r2SCAN predicts that a (010) surface slab of ZrRuIn (~12 Å slab cut parallel to the {001} planes of the tetragonal parent structure) has a D(E) averaged from about 0.2 eV below to about 0.2 eV above EF of 0.781 states/eV per atom.
HSE06+D3 predicts that AgC4N3 in No. 46 has a volume of 15 Å³ per atom.